First-principles data

Q: What does r²SCAN give for Mg14HfZn (space group P-6m2)?
A: The electron population outside the atomic regions per formula unit is 0.27.